At the SevenNet-l3i5 (machine-learned potential) level, cubic W₂RbO₆ (No. 225) shows a volume of the conventional unit cell of 495.7 Å³ and a number of atoms in the cell of 36.
At the r²SCAN level, monoclinic GeNb₂O₅ (No. 14) shows a cell volume (32 atoms) of 416.3 Å³ and a volume per atom of 13.01 Å³.
According to B3LYP, AlYO3 (P21/m) has a volume of the conventional unit cell (10 atoms) of 149.8 Å³.
According to PET-OMat-S+D3(BJ) (machine-learned potential), monoclinic Mo₂S₃Se (No. 11) has a volume of the conventional unit cell of 216.9 Å³ and a number of formula units Z of 2.
At the r²SCAN level, rhombohedral Sc₄CsB₄O₂N (No. 160) shows a unit cell volume (hexagonal axes, 36 atoms) of 439.6 Å³.
According to PET-OMAD-S+D3(BJ) (machine-learned potential), CS2 (Pbcn) has a cell volume of 276.8 Å³ and a number of atoms in the cell of 12.
At the r²SCAN level, cubic TiNi₂O₄ (No. 227) shows a unit cell volume of 575.7 Å³, a number of atoms in the cell of 56 and a volume per atom of 10.28 Å³.
According to TPSS, cubic perovskite RuSrO₃ has a cell volume (5 atoms) of 62.30 Å³ and a volume per atom of 12.46 Å³.
At the r²SCAN+rVV10 level, Cd5ZnSe4Te2 (P3m1) shows a cell volume V of 352.3 Å³, a number of formula units Z of 1 and a volume per atom of 29.36 Å³.
According to r²SCAN, triclinic Cu₁₃Pt₂ (No. 2) has a cell volume V (15 atoms) of 180.7 Å³.
At the rVV10 level, PbTiO3 (P21/m) shows a unit-cell volume (Z = 2) of 142.6 Å³.
According to GGA-PBEsol, rhombohedral Al₂SiSe (No. 166) has a conventional cell volume (hexagonal axes, 12 atoms) of 218.2 Å³.